Calculated properties

- Ge2TeSe (R3m): r2SCAN+D4 magnetic moment 0.00 μB per formula unit
- Zn4CrGaO7 (P63/mmc): PBE+U (remark: another spin order may be lower) magnetic moment 3.00 μB/formula unit
- RbCaAs (P4/nmm): r2SCAN+rVV10 magnetic moment per formula unit 0.00 μB
- MgO (Fm-3m): r2SCAN meta-GGA total spin moment 0.00 μB/formula unit